Calculations on FrYPo2 (P63/mmc, hexagonal) with r²SCAN shifted to the HSE06 gap + SOC yield a computed onset above band gap of 0.42 eV, an onset of direct absorption at 10 per μm of 1.86 eV, a direct absorption at 589 nm of 25 per μm and an efficiency of an ideal solar cell 0.5 μm thick by direct absorption of 20.5 %.
With DFT (r2SCAN), we obtain for ThCu2Sn2 (P4/nmm, tetragonal) an absorption of a small sphere in water (400 to 700 nm) of 14 μm²/μm³ and an absorption of a small sphere in water (700 to 1350 nm) of 4.8 μm²/μm³.
With DFT (r2SCAN), we obtain for Ba3SrCl4F4 (P4mm) a volume of 22.5 Å³/atom.
With r²SCAN with HSE06 band edges, we obtain for a carbon dopant on a nitrogen site in ZnGa2GeN4 (I-42m, tetragonal) (chemical potential limit: equilibrium with host decomposition phases) a formation energy with Fermi level in mid gap of 2.57 eV.
Calculations on a (100)-oriented surface of Sr3AlSb3 (Cmce, orthorhombic) (top layer 2 Sr, then 2 Sb, from the bulk band edges) with hybrid DFT (HSE06) yield a surface ionization energy of 3.87 eV.
With DFT (r2SCAN), we obtain for LuAgSn (P63mc) a resistivity times mean free path along worst axis of 113 ×10⁻¹⁶ Ω m².
Calculations on ScIn3S6 (R-3, rhombohedral) (biaxial ε_∥ = +0.5%, (10-10) plane) with PET-OMat-S (machine-learned potential) yield an energy relative to the unstrained cell of 0.365 meV/atom and a mean in-plane stress, positive in tension of 0.521 GPa.
Calculations on CsVS2 (C2/c, monoclinic) (T = 600 K) with r²SCAN+rVV10 yield a frequency below which heat is carried in 100 nm grains (50%) of 101 cm-1 and a frequency below which heat is carried in 100 nm grains (90%) of 321 cm-1.